DFT results

Within MACE-MPA-0 (machine-learned potential), BaHOI in P63mc is found to have a formation energy of -2.01 eV/atom. Within r2SCAN+rVV10, orthorhombic RuSb2 (110)/cubic TiPtSn (110) is found to have a work of separation of 1.90 J/m², a shortest distance across of 2.54 Å and an interface dipole of -0.08 eV. OsSi2 (101) in Cmce was studied in r2SCAN+rVV10, where its surface energy equals 2.01 J/m2. Within r2SCAN, BeAu3Sr in P4/nmm is found to have a quadrupole coupling size (Be) of 0.375 MHz and a highest NQR line (Be) of 0.187 MHz.